DFT results

Calculations on double perovskite bismuth iron chromium oxide with r2SCAN+U yield a bulk modulus B0 of 125 GPa.
With r2SCAN meta-GGA, we obtain for Ir4CrV3 in Cmmm, orthorhombic (remark: metallic, and in good metals electrons carry most of the heat) a B/G of 2.01, a longitudinal speed of sound of 5.42 km s⁻¹, a shear-wave speed cs of 2.97 km s⁻¹, an average acoustic velocity of 3.31 km s⁻¹, a Debye temperature TD of 412 K and a minimum lattice thermal conductivity of 1.1 W/m·K.
With r2SCAN with HSE06 band edges, we obtain for Sb on Te's site in In6TeO12 in R-3 a ZPL (e⁻ capture at q = 0) of 1.97 eV, a Franck–Condon shift for electron capture at charge 0 of 1.03 eV, an average phonon energy ⟨ħω⟩ for electron trapping at a defect of charge 0 of 48 meV, a lower limit on the Huang–Rhys factor for electron capture by a center of charge 0 of 21.4, a classical nonradiative multiphonon (NMP) barrier for electron capture in charge state 0 of 0.21 eV and a luminescence peak if a centre of charge 0 captures an electron radiatively of 0.94 eV.
With r2SCAN meta-GGA, we obtain for BiZnPd6 in P4/mmm, tetragonal a principal EFG component Vzz at the Zn site of 0.26 ×10²¹ V/m², an asymmetry parameter of the electric field gradient at Zn of 0.00, an unsigned quadrupole coupling constant (QCC) of Zn of 0.763 MHz, a highest NQR transition frequency for Zn of 0.229 MHz, a principal EFG component Vzz at the Bi site of 5.53 ×10²¹ V/m² and an asymmetry parameter of the electric field gradient at Bi of 0.00.
With r2SCAN meta-GGA, we obtain for Ti3La2O9 in P-1, triclinic a ΔE_hull of 46 meV atom⁻¹, a cohesive energy per atom of 6.92 eV atom⁻¹ and a mass per unit volume of 5.07 g/cc.
Calculations on Co2Ti2Mg in P4/mbm, tetragonal with r2SCAN meta-GGA yield an electron occupation of the 3d subshell per titanium atom of 3.0, a centroid of the occupied Ti 3d PDOS (EF = 0) of -1.95 eV, an electron occupation of the 3d subshell per cobalt atom of 7.9 and a centroid of the occupied Co 3d PDOS (EF = 0) of -1.93 eV.
Calculations on CoYSrO4 in P1, triclinic with r2SCAN+U yield a Co–O nearest-neighbor distance of 1.87 angstrom, an Y–O nearest-neighbor distance of 2.26 angstrom and a Sr–O nearest-neighbor distance of 2.36 angstrom.
With r2SCAN + SOC, we obtain for electrons in CuZn2GaTe4 in I-42m (remark: The undoped crystal's own electrons and holes change the coefficient by 10 μV/K or more up to 10¹⁸ per cm³ at 900 K, and the second set's often at heavier doping and lower temperature too. Those values hang on the gap, and on giving electrons and holes the same relaxation time. r2SCAN usually makes a gap too narrow. HSE06 gives these bands a gap of 1.54 eV) a maximum power factor divided by relaxation time at 300 K of 5.9 ×10¹⁰ W/(m K² s), a maximum power factor divided by relaxation time at 600 K of 20 ×10¹⁰ W/(m K² s) and a maximum power factor divided by relaxation time at 900 K of 36 ×10¹⁰ W/(m K² s).